First-principles data

We ran r2SCAN+U+rVV10 on BiCuNi2O6 (R3) and found that its E_f is -1.01 eV atom⁻¹.
When Ga4AsSb3 (Pmm2, No. 25) is calculated with PET-OMat-S (machine-learned potential), the E_f is -0.18 eV atom⁻¹.